DFT results

BaAu3Al (space group Immm)
functional: r2SCAN
ΔH_f: -0.65 eV per atom

UCs3I6 (space group #84)
functional: r2SCAN+U
volume magnetization μ_0M: 0.069 T

NiCeRbF6 (space group #163)
functional: r2SCAN+U
3d orbital population per Ni atom (occupied states): 8.1
VBM-referenced center of mass of the occupied Ni 3d partial DOS: -4.43 eV
2p orbital population per F atom (occupied states): 5.6
VBM-referenced center of mass of the occupied F 2p partial DOS: -5.41 eV

KSeO2Cl (space group #11)
functional: r2SCAN
ΔE(VB1–VB2): 0.00 eV

WTiGe2Si2 (space group #22)
functional: LDA (VWN)
mean density of states in a window of roughly ±0.2 eV centred on E_F: 0.391 states/eV per atom

Zn4Pt2Sc (space group #136)
functional: r2SCAN
scandium 3d density of states at the Fermi energy per eV per scandium atom: 0.98
platinum 5d density of states at the Fermi energy per eV per platinum atom: 0.16
zinc 3d density of states at the Fermi energy per eV per zinc atom: 0.009

AgPS (space group #62)
functional: r2SCAN
ΔH_f: -0.16 eV per atom

IrTiScO6 (space group #163)
functional: r2SCAN
cohesive energy with SOC: 6.01 eV per atom

Nb4Ti2Si3C3 (space group #15)
functional: r2SCAN
Ti-site V_zz: -0.40 ×10²¹ V/m²
asymmetry parameter of the electric field gradient at Ti: 0.27
modulus of the titanium nuclear quadrupole coupling e²Qq/h: 2.40 MHz
highest NQR transition frequency for Ti: 0.510 MHz

GaGeP (space group P3m1)
functional: r2SCAN
calculated VBM–CBM gap: 1.08 eV

Cu2Sb–GaN(10-10) interface
functional: r2SCAN with HSE06 band edges
remark: this method failed its lab check
φ_Bn: 1.02 eV
φ_Bp: 2.13 eV

gibbsite (AlO3H3)
functional: r2SCAN+rVV10
bulk modulus: 64 GPa
experiment: AlO3H3 (phase not stated): bulk modulus 49 GPa